Computed values

| compound | space group | case | method | remark | result | lab value |
|---|---|---|---|---|---|---|
| LuAg2 | I4/mmm | - | r2SCAN | - | Fermi-level DOS projected onto Lu 5d orbitals (per eV per Lu atom) 0.53; Fermi-level DOS projected onto Lu 4f orbitals (per eV per Lu atom) 0.001; Fermi-level DOS projected onto Ag 4d orbitals (per eV per Ag atom) 0.023 | - |
| NiSr2P2 | C2/m | - | r2SCAN | - | mean Bader effective charge Q_B of Sr 1.38 e; mean Bader effective charge Q_B of Ni -0.25 e; mean Bader effective charge Q_B of P -1.26 e | - |
| HfPS | Immm | - | r2SCAN | - | Fermi-level DOS projected onto Hf 5d orbitals (per eV per Hf atom) 0.25; Fermi-level DOS projected onto P 3p orbitals (per eV per P atom) 0.12; Fermi-level DOS projected onto S 3p orbitals (per eV per S atom) 0.045 | - |
| cupric chromate (CuCrO4) | Cmcm | +1.6% uniaxial strain along [100], other dimensions held | r2SCAN | - | mean nearest-neighbour (NN) spacing 1.709 Å; smallest first-neighbour distance of oxygen 1.644 Å; d_max from O to its first coordination shell 1.699 Å | - |
| BaLa2Mg | P4mm | - | r2SCAN | - | magnetic moment at the Mg site -0.06 Bohr magnetons | - |
| ScAuCs2H6 | Cm | - | HSE06 | - | calculated min. direct gap 3.249 eV; hole effective mass (harmonic mean over directions) 2.502 m₀; G_VRH 4.11 GPa; E_VRH 11.14 GPa; VRH Poisson's ratio 0.356; aggregate compressional wave velocity V_P 2.224 km/s | - |
| SnAuPd4 | C2/m | +1.5% uniaxial strain along [001], other dimensions held | PBEsol | - | lowest ω_opt(Γ) (< 0 if imaginary) 96.52 cm⁻¹ | - |
| CoY6As2 | Imm2 | - | r2SCAN | - | NN Y–Co separation 2.71 Å; NN Y–As separation 3.07 Å | - |
| potassium tetraperoxoniobate(V) (K3Nb(O2)4) | I-42m | - | r2SCAN | - | bulk modulus B 38 GPa | - |
| GaIr2 | Cmc21 | - | r2SCAN | - | CIE 1976 lightness 82; a* value 1; b* coordinate in CIELAB colour space 3; C* 3 | - |
| Aurivillius-phase SBTi | Cmc21 | - | r2SCAN shifted to the HSE06 gap | - | a-axis refractive index at 589 nm 2.40; refractive index along the b axis at 589 nm 2.45; refractive index n_c at 589 nm 2.38 | - |
| Rh3Sr2Ge | R-3m | - | r2SCAN | - | density of states at the Fermi energy 0.49 per eV per atom | - |
| Zr2VB4 | Immm | -1.2% biaxial strain in the (001) plane | PBEsol | without LO-TO splitting | highest Γ-point phonon frequency 889 cm⁻¹ | - |
| GaAl2As2Sb | P1 | Ge substituting for Ga (next to 3 As and 1 Sb), 1 in 4 | r2SCAN | - | cell length a 4.148 Å; b-axis lattice constant 7.185 Å; cell parameter along the c axis 10.94 Å; doped-site bond distance d_avg, averaged over the 4 nearest neighbours 2.608 Å; relative change in volume per atom 1.032 % | - |
| bixbyite-type chromium sesquioxide | - | - | r2SCAN+U | - | enthalpy of formation -2.31 eV atom⁻¹ | Cr2O3 (trigonal, R-3c): formation enthalpy -1140 kJ/mol (298 K) |
| Pb3CdSSe3 | Immm | Imm2 order with 42% unlike pairs | HSE06 | - | threshold energy for strong absorption (10 per micrometer) 1.948 eV; spectral reflectance at 589 nm 44.81 %; index of refraction n for 589 nm light 4.901; 589 nm extinction coefficient 0.837; index of refraction n for 193 nm light 0.900; 193 nm extinction coefficient 1.490 | - |
| HfNaCsBr6 | P-31c | - | r2SCAN+rVV10 | - | energy above the hull (EAH) 65 meV per atom; crystal binding energy relative to isolated atoms 3.68 eV atom⁻¹; D_calc 3.84 g/cm^3; spin-orbit-corrected formation energy per atom -1.738 eV atom⁻¹ | - |
| Zr2FeH5 | P4/ncc | - | r2SCAN | - | worst-axis resistivity scaling figure of merit ρ_0 × λ 28.6 ×10⁻¹⁶ Ω m² | - |
| K3Li2ScF9 | P-3m1 | - | r2SCAN | - | volume magnetization μ_0M 0.059 T; P(E_F) -100 % | - |
| Al2GaInO6 | C2/c | - | r2SCAN | - | α_e 1.77; binding energy of the electron polaron 117 meV; electron polaron effective mass 0.49 m₀; dimensionless Fröhlich hole–phonon coupling constant 4.11; polaron binding energy for holes 287 meV; averaged LO-phonon energy E_LO 64 meV | - |
| tribarium diantimonide (Ba3Sb2) | P-3m1 | at 300 K | r2SCAN+rVV10 | - | lattice thermal conductivity κ_L of an individual 100 nm crystallite along the a axis 0.91 W m-1 K-1; lattice thermal conductivity along the b axis within a single 100 nm grain 0.91 W m-1 K-1; κ_L ∥ c (within one 100 nm grain) 0.79 W m-1 K-1 | - |
| HgMgSeS | R3m | Na_Mg | a hydrogen-like model (on r2SCAN+rVV10's band mass) | a hydrogen-like estimate | E_A − E_V 0.06 eV; energy separation between the deepest defect level and the nearest band edge 0.06 eV | - |
| AlCuRb2P2 | Ibam | - | r2SCAN+rVV10 | - | energy above the hull (EAH) 58 meV per atom; crystal binding energy relative to isolated atoms 3.30 eV atom⁻¹; D_calc 3.89 g/cm^3 | - |
| melt-quenched amorphous As11Se58Si23Te8 | - | - | r2SCAN+rVV10 | a learned potential made the glass | material density 3.67 g/cm^3 | - |